Computed values

With anisotropic Eliashberg theory in r²SCAN, we obtain for LiGa2Ge2 (I-42d) a superconducting temperature by anisotropic Eliashberg theory in r2SCAN of 1.3 K.